Simulation summary

Calculations on PbCoBr4 in Cmcm, #63 with r2SCAN+U+rVV10 yield a Pb 6s PDOS per atom integrated over occupied states of 2.0, a band center ε_6s − E_VBM of occupied Pb states of -6.73 eV, a Pb 6p PDOS per atom integrated over occupied states of 1.3, a Co 3d PDOS per atom integrated over occupied states of 7.3, a band center ε_3d − E_VBM of occupied Co states of -3.64 eV and a Br 4p PDOS per atom integrated over occupied states of 5.5. With r2SCAN meta-GGA, we obtain for HoAu4 in I4/m, #87 an elastic modulus c11 of 154 GPa, an elastic modulus c12 of 118 GPa, an elastic modulus c13 of 117 GPa, an elastic modulus c33 of 154 GPa, an elastic modulus c44 of 49.0 GPa and an elastic modulus c66 of 43.1 GPa.